DFT results

r2SCAN gives Al2C4TiW5 [P3m1] a conventional cell volume of 148.7 Å³ and a number of formula units Z of 1. r2SCAN predicts that calcium ferrite-type CaAl2O4 [Pnma] has a unit cell volume (Z = 4) of 263.4 Å³ and a volume per atom of 9.405 Å³. HSE06 gives NaAg2Mg2Ga3S8 [P2] a cell volume of 357.6 Å³ and a number of formula units Z of 1. PBEsol predicts that Cu2La [P6/mmm] has a unit cell volume of 59.30 Å³ and a number of atoms in the cell of 3. HSE06 predicts that MgAu2ZnGa [P3m1] has a conventional cell volume (Z = 1) of 92.55 Å³. r2SCAN predicts that W3Mo3Te8 [R3] has a cell volume V (hexagonal axes) of 1116 Å³, a number of formula units Z of 3 and a volume per atom of 26.56 Å³. MACE-MPA-0 (machine-learned potential) predicts that CaO3Zn2 [Immm] has a unit cell volume (12 atoms) of 144.1 Å³. r²SCAN+rVV10 predicts that BiInSn2Te5 [Cmc2_1] has a unit-cell volume of 1216 Å³, a number of formula units Z of 4 and a volume per atom of 33.78 Å³. rVV10 gives Mn2GeI6 [C2/m] a volume of the conventional unit cell of 625.0 Å³ and a number of formula units Z of 2. N12 predicts that La2Se3 [Pnma] has a unit-cell volume (Z = 4) of 545.9 Å³. HSE06+D3(BJ) gives S6Sn2Te [P-31m] a unit cell volume (Z = 1) of 201.1 Å³. MACE-MPA-0 (machine-learned potential) predicts that GeHfY [P4/nmm] has a volume of the conventional unit cell (6 atoms) of 137.0 Å³. MACE-MPA-0 (machine-learned potential) gives AlGa2InPSb3 [Pm] a unit-cell volume of 231.4 Å³, a number of formula units Z of 1 and a volume per atom of 28.92 Å³. HISS gives CdCu2PbSTe3 [Cm] a unit cell volume of 453.1 Å³ and a number of formula units Z of 2. LAK gives AsGaInSb [R3m] a volume of the unit cell (hexagonal axes, 12 atoms) of 364.4 Å³. PET-OMAD-S (machine-learned potential) gives Ag2BaP2Sr [P-3m1] a unit cell volume of 142.8 Å³ and a number of formula units Z of 1. LDA predicts that MgZnSSe [Pmm2] has a cell volume of 88.37 Å³, a number of formula units Z of 1 and a volume per atom of 22.09 Å³. r2SCAN gives MgS2Se2Zn3 [R-3m] a unit cell volume (hexagonal axes) of 428.6 Å³ and a number of formula units Z of 3. r2SCAN predicts that Cd2O6SnZr [R3] has a unit cell volume (hexagonal axes) of 380.4 Å³ and a number of atoms in the cell of 30. MACE-MPA-0+D3(BJ) (machine-learned potential) gives Li2SeI6 [R-3] a unit cell volume (hexagonal axes) of 881.9 Å³ and a number of atoms in the cell of 27. r2SCAN predicts that Mn2TaAl [Fm-3m] has a unit-cell volume of 233.0 Å³ and a number of formula units Z of 4. vdW-DF-C09 predicts that PdPtSi2 [Pmc2_1] has a volume of the conventional unit cell of 119.9 Å³ and a number of formula units Z of 2. r2SCAN predicts that Al3As2GaPSb [Cm] has a unit cell volume of 379.8 Å³, a number of formula units Z of 2 and a volume per atom of 23.74 Å³. r²SCAN+rVV10 gives Li2Ti6Zn [I4/mmm] a unit-cell volume of 308.2 Å³ and a number of formula units Z of 2. HISS+SOC gives AsPRu2Y [Fmm2] a cell volume V (Z = 4) of 321.0 Å³. r2SCAN gives Sn3SeS2 [P21/c] a volume of the conventional unit cell (Z = 4) of 637.4 Å³. Stillinger-Weber (force field) gives Zn2SSe [P3m1] a unit-cell volume of 85.66 Å³, a number of formula units Z of 1 and a volume per atom of 21.41 Å³. rev-vdW-DF2 predicts that BaO [P4/nmm] (remark: doubtful) has a volume of the unit cell of 82.83 Å³, a number of atoms in the cell of 4 and a volume per atom of 20.71 Å³. r2SCAN gives Cd2S3TeZn2 [Cm] a unit cell volume (16 atoms) of 392.8 Å³ and a volume per atom of 24.55 Å³. HSE06+D3(BJ) predicts that S2Si [P4_2/nmc] has a cell volume V of 119.5 Å³ and a number of atoms in the cell of 6. PBEsol predicts that BeCdSeTe [P3m1] has a volume of the unit cell (Z = 1) of 99.89 Å³. r2SCAN gives Fe5GaAl2 [I4/mmm] a unit cell volume of 200.6 Å³ and a number of formula units Z of 2.